Computed values

cesium bromide (110) on top of SrN$_{6}$ (011) / r2SCAN+rVV10 with HSE06 band edges / VBO (film − the substrate) -0.228 eV / CBO (film − the substrate) 0.424 eV
AsS$_{2}$ (100) on top of aluminum fluoride (0001) / r2SCAN+rVV10 with HSE06 band edges / VBO (film − the substrate) 6.06 eV / CBO (film − the substrate) -2.63 eV
Cu$_{2}$HgGeS$_{4}$ (001) on top of CaGeN$_{2}$ (001) / r2SCAN+rVV10 with HSE06 band edges / VBO (film − the substrate) 0.82 eV / CBO (film − the substrate) -2.10 eV
P-4m2 CdZnTe2(112) [zincblende (110)] on P-4m2 InGaSb2(100) [zincblende (110)], fit 4 / r2SCAN+rVV10 with dielectric-dependent hybrid r2SCAN band edges (remark: not checked against measurements) / VBO (film − the substrate) -0.91 eV / CBO (film − the substrate) 0.84 eV
barium stannate (100) on top of BaMg$_{2}$Sb$_{2}$ (0001) / r2SCAN+rVV10 with HSE06 band edges / VBO (film − the substrate) -2.91 eV / CBO (film − the substrate) -1.49 eV
calcium chloride (010) on top of hexagonal boron nitride (0001) / r2SCAN+rVV10 with HSE06 band edges / VBO (film − the substrate) -2.04 eV / CBO (film − the substrate) -0.511 eV
I41/amd YVO4(110) on P-3m1 La2O3(0001) / r2SCAN+rVV10 with HSE06 band edges / VBO (film − the substrate) -1.46 eV / CBO (film − the substrate) -2.28 eV
silica (001) [P4$_{1}$2$_{1}$2] on top of tellurium dioxide (100) / r2SCAN+rVV10 with HSE06 band edges / VBO (film − the substrate) -2.12 eV / CBO (film − the substrate) 1.31 eV
hexagonal cadmium selenide (10$\bar{1}$0) on top of magnesium antimonide (10$\bar{1}$1) / r2SCAN+rVV10 with HSE06 band edges / VBO (film − the substrate) -1.26 eV / CBO (film − the substrate) -0.32 eV
Sm$_{2}$O$_{2}$Te (101) on top of terbium phosphate (100) / r2SCAN+rVV10 with HSE06 band edges (remark: 4f levels left out) / VBO (film − the substrate) 3.91 eV / CBO (film − the substrate) -1.97 eV
I4/mmm Ba2ZnN2(001) on P21/c As2Se3(010) / r2SCAN+rVV10 with HSE06 band edges / VBO (film − the substrate) 1.07 eV / CBO (film − the substrate) 0.29 eV
Fm-3m CaF2(111) on P63mc ZnO(0001)A / r2SCAN+rVV10 with HSE06 band edges / VBO (film − the substrate) -1.58 eV / CBO (film − the substrate) 5.39 eV
I4/mmm CsAuCl3(112) on F-43m InP(110) / r2SCAN+rVV10 with HSE06 band edges / VBO (film − the substrate) -0.881 eV / CBO (film − the substrate) -1.42 eV
lutetium oxide (110) on top of Sr$_{2}$SnS$_{4}$ (100) / r2SCAN+rVV10 with HSE06 band edges / VBO (film − the substrate) 0.385 eV / CBO (film − the substrate) 2.51 eV
monoclinic alumina (100) on top of barium molybdate (001) / r2SCAN+rVV10 with HSE06 band edges / VBO (film − the substrate) 0.759 eV / CBO (film − the substrate) 1.87 eV
lithium bromide (110) on top of Sr$_{2}$PdO$_{3}$ (001) / r2SCAN+rVV10 with HSE06 band edges / VBO (film − the substrate) -0.404 eV / CBO (film − the substrate) 3.70 eV